Simulation summary

[DFT-r2SCAN] CoMg4Zn4 in No. 174 (remark: doubtful: the cell and its end members may not have kept one structure): alloy formation enthalpy from the P-62m parent compounds CoZn8 and CoMg8 = -7.350 meV/atom